{"compound": "tantalum niobium sulfide TaNbS4", "space_group": "Pm, No. 6", "method": "r2SCAN+rVV10 shifted to the HSE06 gap", "theoretical absorption threshold measured from the band-gap energy [eV]": 0.04, "direct absorption onset at α = 10 μm⁻¹ [eV]": 0.67, "optical absorption coefficient for vertical transitions at a wavelength of 589 nm [per μm]": 13, "ideal PCE at 0.5 μm absorber thickness (direct transitions only) [%]": 19.2}
{"compound": "C13H9N3O6S2", "space_group": "P-1, No. 2", "method": "r2SCAN+rVV10 shifted to the HSE06 gap", "theoretical absorption threshold measured from the band-gap energy [eV]": 0.04, "direct absorption onset at α = 10 μm⁻¹ [eV]": 2.94, "optical absorption coefficient for vertical transitions at a wavelength of 589 nm [per μm]": 0.00, "ideal PCE at 0.5 μm absorber thickness (direct transitions only) [%]": 13.2}
{"compound": "KTlAgCl6", "space_group": "C2", "method": "r2SCAN+rVV10 shifted to the HSE06 gap", "theoretical absorption threshold measured from the band-gap energy [eV]": 0.09, "direct absorption onset at α = 10 μm⁻¹ [eV]": 2.71, "optical absorption coefficient for vertical transitions at a wavelength of 589 nm [per μm]": 2.3, "ideal PCE at 0.5 μm absorber thickness (direct transitions only) [%]": 16.7}
{"compound": "BaRh2Si9", "space_group": "C2/c", "method": "r2SCAN shifted to the HSE06 gap", "theoretical absorption threshold measured from the band-gap energy [eV]": 0.36, "direct absorption onset at α = 10 μm⁻¹ [eV]": 1.26, "optical absorption coefficient for vertical transitions at a wavelength of 589 nm [per μm]": 61, "ideal PCE at 0.5 μm absorber thickness (direct transitions only) [%]": 5.8}
{"compound": "ScP2O7", "space_group": "P21, No. 4", "method": "r2SCAN shifted to the HSE06 gap", "theoretical absorption threshold measured from the band-gap energy [eV]": 0.18, "direct absorption onset at α = 10 μm⁻¹ [eV]": 0.61}
{"compound": "potassium actinium platinum oxide KAcPtO3", "space_group": "C2/m, No. 12", "method": "r2SCAN shifted to the HSE06 gap", "theoretical absorption threshold measured from the band-gap energy [eV]": 1.41, "direct absorption onset at α = 10 μm⁻¹ [eV]": 3.87, "optical absorption coefficient for vertical transitions at a wavelength of 589 nm [per μm]": 0.00, "ideal PCE at 0.5 μm absorber thickness (direct transitions only) [%]": 1.2}
{"compound": "lithium azide", "space_group": "C2/m, No. 12", "method": "r2SCAN shifted to the HSE06 gap", "theoretical absorption threshold measured from the band-gap energy [eV]": 0.50, "direct absorption onset at α = 10 μm⁻¹ [eV]": 5.88, "optical absorption coefficient for vertical transitions at a wavelength of 589 nm [per μm]": 0.00, "ideal PCE at 0.5 μm absorber thickness (direct transitions only) [%]": 0.0}
{"compound": "lithium magnesium palladium fluoride LiMgPdF6", "space_group": "P42nm, No. 102", "method": "r2SCAN shifted to the HSE06 gap", "theoretical absorption threshold measured from the band-gap energy [eV]": 1.61, "direct absorption onset at α = 10 μm⁻¹ [eV]": 5.72, "optical absorption coefficient for vertical transitions at a wavelength of 589 nm [per μm]": 0.00, "ideal PCE at 0.5 μm absorber thickness (direct transitions only) [%]": 2.4}